Simulation summary

Ba1 Mg4 Si3 (P4/mmm) | r2SCAN | density 2.90 g/cm³ | energy above competing phases -11 meV/atom | cohesive energy 3.20 eV/atom | states at Fermi level 0.11 per eV per atom
LuCdCCl (P-3m1) | r2SCAN+rVV10 | density 7.48 g/cm³ | energy above competing phases 342 meV/atom | cohesive energy 4.57 eV/atom
Hg3OI (P-1) | r2SCAN+rVV10 | density 8.67 g/cm³ | energy above competing phases 30 meV/atom | cohesive energy 1.58 eV/atom
Br3 Cs3 I6 Sb2 (R3m) | r2SCAN+rVV10 | density 4.65 g/cm³ | energy above competing phases 18 meV/atom | cohesive energy 2.63 eV/atom
Cd1 Na2 O2 (Pna2$_{1}$) | r2SCAN | density 4.46 g/cm³ | energy above competing phases 15 meV/atom | cohesive energy 3.11 eV/atom
C3 Ca1 Co3 La3 (Pmmm) | r2SCAN | density 5.48 g/cm³ | cohesive energy 5.21 eV/atom | states at Fermi level 0.57 per eV per atom
BaInGa (C2/m) | r2SCAN | density 6.10 g/cm³ | energy above competing phases 34 meV/atom | cohesive energy 3.01 eV/atom | states at Fermi level 0.16 per eV per atom
Ca1 Li4 P2 (R$\bar{3}$m) | r2SCAN | density 1.86 g/cm³ | energy above competing phases 4 meV/atom | cohesive energy 3.13 eV/atom
TaOI2 (C2/m) | r2SCAN+rVV10 | density 6.97 g/cm³ | energy above competing phases -17 meV/atom | cohesive energy 5.00 eV/atom
orthorhombic cesium lead tribromide (Pnma) | r2SCAN+rVV10 | density 4.92 g/cm³ | energy above competing phases 14 meV/atom | cohesive energy 3.14 eV/atom [expt.: density = 4.86 g/cm³ (orthorhombic)]
zinc-blende SiGe, -1.5% (001) biaxial strain | PBEsol | density 4.014 g/cm³ | mean distance to the nearest neighbour 2.383 Å | shortest distance from Ge to its first shell of neighbours 2.383 Å | longest distance from Ge to its first shell of neighbours 2.383 Å | strain normal to the (001) plane 1.133 %
Hg1 K1 O3 Sc1 (P$\bar{1}$) | r2SCAN | density 5.86 g/cm³ | energy above competing phases 19 meV/atom | cohesive energy 4.47 eV/atom
Ba2 Sb3 (Immm) | r2SCAN+rVV10 | density 5.95 g/cm³ | energy above competing phases 39 meV/atom | cohesive energy 3.59 eV/atom | states at Fermi level 0.41 per eV per atom
In1 Ti2 (I4/mmm) | PBEsol | density 6.452 g/cm³ | mean distance to the nearest neighbour 2.847 Å | lattice constant a 2.887 Å | lattice constant c 13.00 Å | mean distance from the In site to its 12 nearest neighbours 2.999 Å
ErPd2In (Fm-3m) | r2SCAN | density 10.92 g/cm³ | energy above competing phases -30 meV/atom | states at Fermi level 0.45 per eV per atom
Cd1 Pd2 Y1 (Fm$\bar{3}$m) | r2SCAN | density 9.01 g/cm³ | cohesive energy 4.10 eV/atom | states at Fermi level 0.47 per eV per atom